DFT results

According to PBEsol, InGaTe2 in I4/mcm has an energy of formation of -0.27 eV/atom.
At the a dielectric-dependent hybrid with spin–orbit coupling level, a β-Ga2O3/β-Ga0.75Al1.25O3 heterostructure, (010) orientation, at the in-plane lattice constant of β-Al0.75Ga1.25O3 shows an electron barrier from the first layer into the second of 1.324 eV, a theoretical first layer's gap of 5.204 eV and a theoretical second layer's gap of 6.595 eV.
At the HSE06 level, Ca3 S1 Te2 in No. 164 shows a theoretical band gap of 2.21 eV.
According to r2SCAN+rVV10, antimony-121 Mössbauer spectra of Rb1 Sb1 Tl1 in No. 12 has an isomer shift against InSb (Sb) of -0.73 mm/s, a quadrupole coupling (Sb) of -12.78 mm/s, a field gradient Vzz (Sb) of 29.2 ×10²¹ V/m² and a field gradient's asymmetry (Sb) of 0.50.
According to r2SCAN+rVV10, Sb (0001) [R-3m] on Cu2CdSnTe4 (101) [I-42m] (remark: this method failed a lab check: work of separation) has a work of separation of 0.477 J/m².
According to PBEsol+DMFT, Cr2CoGe in F-43m has a largest lasting moment of a d shell in the paramagnet of 1.052 μB, a largest instantaneous moment of a d shell of 2.171 μB and a mass enhancement of the quasiparticles of 1.872.
According to r2SCAN with spin–orbit coupling, conduction electrons in EuGe2-type CaSi2 (remark: The undoped crystal's own electrons and holes change the coefficient by 10 μV/K or more up to 10²¹ per cm³ at 300 K, up to 10²¹ at 600 K and up to 10²¹ at 900 K, and the second set's often at heavier doping and lower temperature too. Those values hang on the overlap, and on giving electrons and holes the same relaxation time. r2SCAN can close a real gap) has a Seebeck coefficient at 300 K (doping 1e+18 per cm³) of -11 μV/K, a Seebeck coefficient at 300 K (doping 1e+19 per cm³) of -11 μV/K, a Seebeck coefficient at 300 K (doping 1e+20 per cm³) of -11 μV/K and a Seebeck coefficient at 300 K (doping 1e+21 per cm³) of -12 μV/K.
At the r2SCAN level, the (100) surface of Ni8Ir in I4/mmm (ending in 3 Ni over Ni2Ir) shows an outer atoms move out from slab middle (Ni) of -0.10 Å.
At the LDA level, a neutral H interstitial in Nb2Te in P4/nmm (24-atom cell) shows a density of states within about 0.4 eV of the Fermi level of 0.666 states/eV per atom.
At the r2SCAN+rVV10 level, Cs2 S4 U1 in No. 139 shows a mean electron mass of 2.30 m_e.
At the r2SCAN level, Fe11 W1 Y1 in No. 44 shows an electrons per atom (filled shells, Y 4d) of 2.4, a band centre from the Fermi level (filled shells, Y 4d) of -2.31 eV, an electrons per atom (filled shells, W 5d) of 5.1, a band centre from the Fermi level (filled shells, W 5d) of -2.95 eV, an electrons per atom (filled shells, Fe 3d) of 6.7 and a band centre from the Fermi level (filled shells, Fe 3d) of -2.49 eV.
According to r2SCAN, Ru6 Sb3 Ti5 in No. 160 has a density of 8.63 g/cm³, an energy above competing phases of 17 meV/atom, a cohesive energy of 5.60 eV/atom and a states at Fermi level of 0.67 per eV per atom.
According to r2SCAN+rVV10, Ga5 I6 Na1 in No. 12 has a nearest neighbours (Na–I) of 3.19 Å and a nearest neighbours (Ga–I) of 3.21 Å.
At the r2SCAN level, YAB (YAl3(BO3)4) in No. 155 shows a bulk over shear modulus of 2.24, a longitudinal sound speed of 9.35 km/s, a transverse sound speed of 4.95 km/s, a mean sound speed of 5.53 km/s, a Debye temperature of 792 K and a minimum lattice thermal conductivity of 2.5 W/(m K). In the lab, it shows a Debye temperature of 820 K (calorimetric, approximate value, from 1.5-25 K data, specific heat).
According to r2SCAN, Ba1 In3 Zn1 in No. 119 has a quadrupole coupling size (Zn) of 10.6 MHz and a highest NQR line (Zn) of 3.18 MHz.
According to r2SCAN, Fe2 Pd5 V1 in No. 55 has a field gradient Vzz (V) of 0.86 ×10²¹ V/m², a field gradient's asymmetry (V) of 0.01, a quadrupole coupling size (V) of 1.09 MHz, a highest NQR line (V) of 0.233 MHz, a field gradient Vzz (Fe) of 1.53 ×10²¹ V/m² and a field gradient's asymmetry (Fe) of 0.45.